[TM] Ti3Fe4Ga (P4/mmm), +4.5% biaxial strain in the (001) plane, other dimensions held: reflectance (589 nm) = 58.56 %, refractive index at a wavelength of 589 nm = 4.729, Im(ñ) at 589 nm = 3.581, refractive index at a wavelength of 193 nm = 1.256, Im(ñ) at 193 nm = 2.299
[r²SCAN] Ga4NP3 (P3m1): reflectance (589 nm) = 27.51 %, refractive index at a wavelength of 589 nm = 3.196, Im(ñ) at 589 nm = 0.178, refractive index at a wavelength of 193 nm = 1.874, Im(ñ) at 193 nm = 2.775
[SCAN] Cu2NiAl3 (P4/mmm): reflectance (589 nm) = 66.32 %, refractive index at a wavelength of 589 nm = 2.817, Im(ñ) at 589 nm = 4.347, refractive index at a wavelength of 193 nm = 1.237, Im(ñ) at 193 nm = 2.182